First-principles data

r²SCAN gives orthorhombic SrCaPb₂O₆ (space group Pmc2₁, No. 26) a conventional cell volume of 284.6 Å³, a number of formula units Z of 2 and a volume per atom of 14.23 Å³. r2SCAN+rVV10 predicts that orthorhombic Y₃AlS (space group Pnma, No. 62) has a cell volume V (20 atoms) of 504.0 Å³. r²SCAN predicts that monoclinic Ba₅Bi₂O₂ (space group C2/m, No. 12) has a volume of the conventional unit cell (Z = 2) of 574.0 Å³. PBEsol predicts that cubic ordered Mg₀.₇₅Cd₀.₂₅O (space group Pm3̄m, No. 221) has a unit cell volume of 84.92 Å³, a number of atoms in the cell of 8 and a volume per atom of 10.62 Å³. PBE+D3(BJ) gives SiC (space group P-6m2) a volume of the unit cell (Z = 1) of 17.72 Å³. r2SCAN+rVV10 predicts that monoclinic Na₂TiI₆ (space group P2₁/c, No. 14) has a volume of the conventional unit cell of 620.1 Å³ and a number of formula units Z of 2. r²SCAN gives NaCl-type thulium nitride a volume of the unit cell of 109.8 Å³, a number of atoms in the cell of 8 and a volume per atom of 13.72 Å³. HSE06+D3 predicts that C54-titanium disilicide has a conventional cell volume (24 atoms) of 316.1 Å³. EAM (force field) gives PdNi2 (space group P63/mmc) a cell volume V (6 atoms) of 77.16 Å³ and a volume per atom of 12.86 Å³. PBE gives rhombohedral Lu₄Ni₉As₅ (space group R3̄m, No. 166) a unit-cell volume (hexagonal axes, Z = 3) of 809.5 Å³. optB88-vdW predicts that Ni2TiSn (space group Fm-3m) has a conventional cell volume (16 atoms) of 228.3 Å³ and a volume per atom of 14.27 Å³. r²SCAN predicts that tetragonal Sr₂CaPt₄In₃ (space group P4̄m2, No. 115) has a cell volume V of 241.9 Å³ and a number of atoms in the cell of 10. r2SCAN+U gives monoclinic CuFeAlO₄ (space group P2₁, No. 4) a unit cell volume of 278.3 Å³, a number of formula units Z of 4 and a volume per atom of 9.940 Å³. r2SCAN+U+rVV10 predicts that triclinic nickel metavanadate has a volume of the conventional unit cell of 288.9 Å³, a number of formula units Z of 3 and a volume per atom of 10.70 Å³. PET-OMat-S (machine-learned potential) gives trigonal TiVC (space group P3m1, No. 156) a cell volume V of 35.94 Å³, a number of atoms in the cell of 3 and a volume per atom of 11.98 Å³. PBE+D3(BJ) predicts that trigonal hafnium oxide (space group P3̄m1, No. 164) has a unit cell volume (Z = 1) of 42.37 Å³.